First-principles data

According to r²SCAN, Ag2CdSiS3Se (Cm, no. 8) has a unit cell volume of 368.7 Å³ and a number of atoms in the cell of 16.

According to GGA-PBEsol, TaSbO5 (Pmma, no. 51) has a unit-cell volume (14 atoms) of 192.1 Å³.

According to GGA-PBE, CoPd3 intermetallic (Pm-3m, no. 221) has a conventional cell volume of 57.72 Å³ and a number of formula units Z of 1.

According to OFR2, SrAu2As2 (strontium gold arsenide) (I4/mmm, no. 139) has a cell volume V of 216.9 Å³, a number of atoms in the cell of 10 and a volume per atom of 21.69 Å³.

According to r2SCAN+rVV10, Bi2Te3 (bismuth telluride) (C2/m, no. 12) has a volume of the conventional unit cell of 708.2 Å³, a number of formula units Z of 4 and a volume per atom of 35.41 Å³.

At the vdW-DF-cx level, SnCu2Sb (tin copper antimonide) (P-6m2, no. 187) shows a cell volume of 77.30 Å³ and a number of atoms in the cell of 4.

At the r²SCAN level, Sr4CoFeN4 (strontium cobalt iron nitride) (P2_1/m, no. 11) shows a unit-cell volume (60 atoms) of 1124 Å³.

According to r2SCAN+U, Li5Cr6O12 (lithium chromium oxide) (C2/c, no. 15) has a unit cell volume (92 atoms) of 832.6 Å³.